Simulation summary

According to DD-r²SCANH with spin-orbit coupling, Ga₄CdAs₂Se₄ (No. 21) has a bandgap difference (lowest direct − fundamental, DD-r2SCANH) of 0.00 eV.

At the DD-r²SCANH with spin-orbit coupling level, YSiHBrF3 (P2/m) shows a bandgap difference (lowest direct − fundamental, DD-r2SCANH) of 0.00 eV.

According to DD-r²SCANH with spin-orbit coupling, perovskite barium tin oxide has a bandgap difference (lowest direct − fundamental, DD-r2SCANH) of 0.38 eV.

At the DD-r²SCANH with spin-orbit coupling level, LaAgAlTaO6 (P4/nmm) shows a bandgap difference (lowest direct − fundamental, DD-r2SCANH) of 0.12 eV.

According to DD-r²SCANH with spin-orbit coupling, TiCdCu₂SeS₃ (No. 8) has a bandgap difference (lowest direct − fundamental, DD-r2SCANH) of 0.18 eV.

According to DD-r²SCANH with spin-orbit coupling, Ga₂ZnSiN₄ (No. 121) has a bandgap difference (lowest direct − fundamental, DD-r2SCANH) of 0.00 eV.